Calculated properties

r²SCAN+U run on CuMgMn3O8 (C2/m) finished: Cu magnetic moment = -0.72 μ_B
r²SCAN+U run on TlPu2Br6 (P-31m) finished: Pu magnetic moment = 5.21 μ_B
r²SCAN+U+rVV10 run on Cs2CrBr2Cl4 (Fmmm, no. 69) finished: Cr magnetic moment = 2.59 μ_B, Br magnetic moment = -0.20 μ_B
DFT-r2SCAN run on Hf8FeZn2 (C2/m) finished: Fe magnetic moment = 1.60 μ_B
DFT-r2SCAN run on Mn2Cu4InSn (R-3m) finished: Mn magnetic moment = 3.96 μ_B, In magnetic moment = -0.04 μ_B
DFT-r2SCAN run on MnPdAl2 (P4/mmm, no. 123) finished: Mn magnetic moment = 3.39 μ_B, Al magnetic moment = -0.07 μ_B
DFT-r2SCAN run on VPdPt14 (P4/mmm, no. 123) finished: V magnetic moment = 1.34 μ_B, Pd magnetic moment = -0.06 μ_B
DFT-r2SCAN run on Ba2Sr6Ag (Fm-3m, no. 225) finished: Ag magnetic moment = -0.04 μ_B
DFT-r2SCAN run on Ba2CuPoO6 (Fm-3m) finished: Cu magnetic moment = 0.75 μ_B, O magnetic moment = 0.06 μ_B
DFT-r2SCAN run on Ce3PuO8 (Cmmm, no. 65) finished: Pu magnetic moment = 3.58 μ_B
DFT-r2SCAN run on MnNi6Cu5 (P2/m, no. 10) finished: Mn magnetic moment = 3.56 μ_B
DFT-r2SCAN run on Tl2PuO2F4 (C2/m) finished: Pu magnetic moment = 1.66 μ_B, O magnetic moment = -0.10 μ_B
DFT-r2SCAN run on ScFeIr (Imma, no. 74) finished: Sc magnetic moment = -0.29 μ_B, Fe magnetic moment = 2.80 μ_B, Ir magnetic moment = 0.34 μ_B
DFT-r2SCAN run on UFe3B2 (P6/mmm, no. 191) finished: U magnetic moment = -1.97 μ_B, Fe magnetic moment = 1.30 μ_B, B magnetic moment = -0.09 μ_B
DFT-r2SCAN run on YScOsO6 (P-31c, no. 163) finished: Os magnetic moment = 0.93 μ_B, O magnetic moment = 0.07 μ_B
DFT-r2SCAN run on V3MoCr4 (Pmmm, no. 47) finished: Mo magnetic moment = -0.66 μ_B